{"formula": "2H-SiC", "xc": "AM05", "volume of the conventional unit cell [Å³]": 41.34, "number of formula units Z": 2, "volume per atom [Å³]": 10.33}
{"formula": "rhombohedral Sr2CuO2Cl", "sg": "R-3m", "xc": "r2SCAN+rVV10", "volume of the unit cell (hexagonal axes) [Å³]": 377.0, "number of formula units Z": 3}
{"formula": "InSiO3", "sg": "P-31m", "xc": "DFT-PBEsol", "unit-cell volume (10 atoms) [Å³]": 135.8}
{"formula": "KCuH2O2", "sg": "Pm", "xc": "DFT-PBEsol", "volume of the conventional unit cell (6 atoms) [Å³]": 69.45}
{"formula": "monoclinic Hg3S2Se", "sg": "Cc", "xc": "Stillinger-Weber (force field)", "unit cell volume [Å³]": 626.0, "number of formula units Z": 4, "volume per atom [Å³]": 26.08}
{"formula": "tetragonal TiPt2Cu intermetallic", "sg": "I4/mmm", "xc": "EAM (force field)", "conventional cell volume [Å³]": 115.1, "number of atoms in the cell": 8}
{"formula": "hexagonal HfSiO4", "sg": "P63mc", "xc": "DFT-PBEsol", "unit cell volume (12 atoms) [Å³]": 275.5}
{"formula": "trigonal YCuSe2 (yttrium copper selenide)", "sg": "P3m1", "xc": "r2SCAN+rVV10", "volume of the conventional unit cell (Z = 1) [Å³]": 91.00}
{"formula": "monoclinic BaAl2SiS6", "sg": "Cc", "xc": "r2SCAN+rVV10", "conventional cell volume (Z = 4) [Å³]": 900.4, "volume per atom [Å³]": 22.51}
{"formula": "La2Pd4Si4ON", "sg": "P4/mmm", "xc": "DFT-PBEsol", "unit cell volume (12 atoms) [Å³]": 193.9, "volume per atom [Å³]": 16.16}
{"formula": "Ta8MoGa2Sn", "sg": "P-3m1", "xc": "DFT-r2SCAN", "unit-cell volume (Z = 1) [Å³]": 209.4}
{"formula": "monoclinic KVTcO5 (potassium vanadium technetium oxide)", "sg": "P21/m", "xc": "r2SCAN+U", "unit-cell volume (Z = 2) [Å³]": 227.0}